First-principles data

Compound, Space group, System, Functional, Remark, Result
bismuth scandium tungsten oxide (BiScWO₆), P-31c, -, r2SCAN shifted to the HSE06 gap with spin–orbit coupling, -, calculated blueshift of the absorption onset from the bandgap 0.68 eV; direct absorption onset at α = 10 μm⁻¹ 3.45 eV; α_dir(589 nm) 0.00 per μm; ideal solar cell efficiency for a 0.5 μm thick absorber with direct absorption only 4.5 %
iridium vanadium telluride (IrVTe₄), Pmn2₁, -, r2SCAN+rVV10, -, average Bader charge of Ir -0.48 e; average Bader charge of V 1.14 e; average Bader charge of Te -0.17 e
lanthanum molybdenum oxide (LaMoO₄), C2/c, -, r2SCAN+U, -, phonon free energy at 50 K 62 meV per atom; phonon free energy at 100 K 60 meV per atom; phonon free energy at 200 K 50 meV per atom; phonon free energy at 298 K 31 meV per atom; phonon free energy at 600 K -62 meV per atom; phonon free energy at 1000 K -241 meV per atom
Zn2AlAsO6, C2/c, -, r2SCAN, -, upper limit of the phonon spectrum 809 cm⁻¹; highest zone-centre LO frequency 809 cm⁻¹; ⟨ωph⟩ 415 cm⁻¹; equivalent Debye temperature for the first phonon frequency moment 797 K; largest gap in the vibrational density of states (VDOS) 0 cm⁻¹; zero-point vibrational energy (ZPVE) 77.3 meV per atom
niobium antimonide (Nb₅Sb), Cmmm, -, r2SCAN, -, Bader volume averaged over Nb sites 17.5 Å³; Bader volume averaged over Sb sites 23.5 Å³
W₂VSe₄Te₂, P3m1, -, mBEEF, -, electronic density of states near the Fermi level (within about 0.2 eV) 0.081 states/eV per atom; spin polarisation in the vicinity of the Fermi level -93.39 %; largest on-site spin moment 1.161 Bohr magnetons
SrGeTeO₆ (11-22) [P312] grown on Ag₅SbS₄ (110) [Cmc2₁], -, -, r2SCAN+rVV10 with HSE06 band edges, -, valence band lineup (SrGeTeO₆ measured from Ag₅SbS₄) -2.37 eV; conduction band lineup (SrGeTeO₆ measured from Ag₅SbS₄) 1.39 eV
Na2YO2, P-3m1, -, r2SCAN+rVV10, -, enthalpy of formation -2.41 eV/atom
rhodonite (MnSiO3), P-1, "neutral O vacancy, site 2i at 0.19 0.45 0.9, O-rich", r2SCAN+U, -, change in net magnetic moment 0.0 Bohr magnetons
Mg8Sc15VO32, R-3m, -, PBE0, the magnetic order is undecided, magnetization M 0.04 μB/atom
Cs2SbI5, I4mm, -, r2SCAN+rVV10, -, minimum Sb–I interatomic distance 2.74 Å; minimum Cs–I interatomic distance 4.01 Å
LuCuOTe, P4/nmm, -, HISS, -, lowest zone-centre optic mode frequency (negative when imaginary) 43.50 cm⁻¹